CsRbIn2O2 [Cm, #8]; HSE06 hybrid DFT; cell volume V 324.5 Å³; number of formula units Z 2
Cs3InSe3 [P63/m, #176]; r2SCAN meta-GGA; volume of the unit cell (Z = 2) 684.3 Å³
CuHg2GaSe4 [Ama2]; PET-OMat-S (machine-learned potential); unit-cell volume 841.6 Å³; number of atoms in the cell 32
TaTi2VSi4 [Pmmm, #47]; PET-OMat-S (machine-learned potential); unit cell volume 116.7 Å³; number of formula units Z 1; volume per atom 14.58 Å³